DFT results

Formula, Space group, System, Theory, Remark, Result
Sr2K2NiO2Te2, "I4/mmm, no. 139", -, MACE-MPA-0 (machine-learned potential), not the ground state, average volume per atom 25.6 Å³ per atom
Ni2Pd5(001) surface, "I4/mmm, no. 139", "terminated by Pd over Pd, Pd, Pd and Ni and, on the other side, terminated by Pd over Ni", r2SCAN, -, mean specific surface energy 1.67 J m⁻²; isotropic part of the mean tensile surface stress 1.9 N/m